At the r²SCAN level, rhombohedral Sr3Rh7Cu2 (space group R-3m) shows a total magnetic moment per atom of 0.0 μB/atom.
At the LDA+U level, orthorhombic Cu2MnTiS2Se2 (space group Fmm2) (remark: not the ground state; doubtful) shows a CBM effective mass of 1.03 mₑ.
At the r²SCAN level, monoclinic Sc8AgGa2 (space group C2/m) shows a compression modulus of 66 GPa.
According to r²SCAN, tetragonal CaRu2Ga2B (space group P4/mmm) has a volume-specific absorption cross-section σ_abs/V of a small sphere in H₂O (400–700 nm) of 15 μm²/μm³ and a volume-specific absorption cross-section σ_abs/V of a small sphere in H₂O (700–1350 nm) of 8.7 μm²/μm³.